Calculated properties

Mg8O2AsS5 (P1), close pair
functional: HSE06
shortest As–As distance: 2.580 Å